Simulation summary

LaIrF₆ [P3̄1c]
functional: r2SCAN
5d-projected electron count per La site in the occupied bands: 0.8
VBM-referenced center of mass of the occupied La 5d partial DOS: -5.59 eV
4f-projected electron count per La site in the occupied bands: 0.2
VBM-referenced center of mass of the occupied La 4f partial DOS: -4.57 eV
5d-projected electron count per Ir site in the occupied bands: 6.9
VBM-referenced center of mass of the occupied Ir 5d partial DOS: -1.71 eV

nickel(II) aluminate [Cm]
functional: r2SCAN+U
3d-projected electron count per Ni site in the occupied bands: 8.2
VBM-referenced center of mass of the occupied Ni 3d partial DOS: -2.80 eV
3p-projected electron count per Al site in the occupied bands: 0.7
VBM-referenced center of mass of the occupied Al 3p partial DOS: -5.28 eV
2p-projected electron count per O site in the occupied bands: 5.2
VBM-referenced center of mass of the occupied O 2p partial DOS: -4.06 eV

Tl₃MnCl₅ [I4/mcm]
functional: r2SCAN+U+rVV10
6s-projected electron count per Tl site in the occupied bands: 1.9
VBM-referenced center of mass of the occupied Tl 6s partial DOS: -3.34 eV
6p-projected electron count per Tl site in the occupied bands: 0.8
3d-projected electron count per Mn site in the occupied bands: 5.2
VBM-referenced center of mass of the occupied Mn 3d partial DOS: -3.02 eV
3p-projected electron count per Cl site in the occupied bands: 5.5

TlCuSb₂S₄ [Cmcm]
functional: r2SCAN
6s-projected electron count per Tl site in the occupied bands: 1.9
VBM-referenced center of mass of the occupied Tl 6s partial DOS: -4.84 eV
6p-projected electron count per Tl site in the occupied bands: 0.9
3d-projected electron count per Cu site in the occupied bands: 9.7
VBM-referenced center of mass of the occupied Cu 3d partial DOS: -1.96 eV
5s-projected electron count per Sb site in the occupied bands: 1.9

K₂SrGaBr₅ [Cmc2₁]
functional: r2SCAN+rVV10
3p-projected electron count per K site in the occupied bands: 6.0
VBM-referenced center of mass of the occupied K 3p partial DOS: -13.42 eV
4s-projected electron count per Ga site in the occupied bands: 1.9
VBM-referenced center of mass of the occupied Ga 4s partial DOS: -3.31 eV
4p-projected electron count per Ga site in the occupied bands: 0.9
4p-projected electron count per Br site in the occupied bands: 5.7

Mg2RuIrSn4 [Amm2]
functional: r2SCAN
5p-projected electron count per Sn site in the occupied bands: 2.9
tin 5p band centre (filled states only, Fermi level at zero): -3.57 eV

C₆H₁₂CuN₆O₁₀ [P1̄]
functional: r2SCAN+U+rVV10
2p-projected electron count per N site in the occupied bands: 3.3
VBM-referenced center of mass of the occupied N 2p partial DOS: -6.21 eV
1s-projected electron count per H site in the occupied bands: 0.5
VBM-referenced center of mass of the occupied H 1s partial DOS: -7.07 eV

Ag₃InF₆ [R3̄c]
functional: r2SCAN
4d-projected electron count per Ag site in the occupied bands: 9.9
VBM-referenced center of mass of the occupied Ag 4d partial DOS: -0.78 eV
5s-projected electron count per In site in the occupied bands: 0.4
VBM-referenced center of mass of the occupied In 5s partial DOS: -6.29 eV
5p-projected electron count per In site in the occupied bands: 0.5
VBM-referenced center of mass of the occupied In 5p partial DOS: -4.75 eV

V₄W₄Mo₅ [C2/m]
functional: r2SCAN
3d-projected electron count per V site in the occupied bands: 3.9
vanadium 3d band centre (filled states only, Fermi level at zero): -1.57 eV
5d-projected electron count per W site in the occupied bands: 4.9
tungsten 5d band centre (filled states only, Fermi level at zero): -2.63 eV
4d-projected electron count per Mo site in the occupied bands: 5.3
molybdenum 4d band centre (filled states only, Fermi level at zero): -2.70 eV

Ti₂Ru₅GaB₂ [P4/mbm]
functional: r2SCAN
4p-projected electron count per Ga site in the occupied bands: 2.3
gallium 4p band centre (filled states only, Fermi level at zero): -3.40 eV
2p-projected electron count per B site in the occupied bands: 2.4
boron 2p band centre (filled states only, Fermi level at zero): -4.21 eV

La₃NiGa₅ [P6̄2m]
functional: r2SCAN
5d-projected electron count per La site in the occupied bands: 2.2
lanthanum 5d band centre (filled states only, Fermi level at zero): -2.10 eV
4f-projected electron count per La site in the occupied bands: 0.2
lanthanum 4f band centre (filled states only, Fermi level at zero): -1.43 eV
3d-projected electron count per Ni site in the occupied bands: 8.8
nickel 3d band centre (filled states only, Fermi level at zero): -1.88 eV

Co5NiAl6 [Cmmm]
functional: r2SCAN
3d-projected electron count per Co site in the occupied bands: 8.1
cobalt 3d band centre (filled states only, Fermi level at zero): -2.04 eV
3d-projected electron count per Ni site in the occupied bands: 8.9
nickel 3d band centre (filled states only, Fermi level at zero): -2.60 eV
3p-projected electron count per Al site in the occupied bands: 2.3
aluminum 3p band centre (filled states only, Fermi level at zero): -4.43 eV